formula, space group, system, method, result
GaMoF6, R-3, temperature: 300, r²SCAN+U+rVV10, "four-phonon contribution to the total scattering rate of heat-carrying phonons at room temperature (BTE, r2SCAN+U) 8.2 %; thermal-conductivity-weighted median phonon mean free path Λ50 at room temperature (Boltzmann transport, r2SCAN with Hubbard U) 34.3 nm"
La3ONTe2, Pnma, -, r²SCAN+rVV10, N quadrupolar coupling magnitude 0.732 MHz; max. NQR freq. (N) 0.607 MHz
NiGa2Se4, P-3m1, -, r²SCAN+rVV10 and PBEsol+U, static dielectric constant κ 11.1
(110)-oriented Fe2PtPdNi2 surface, P4/mmm, 11.1 Å film, PBEsol, specific surface energy 2.25 J/m2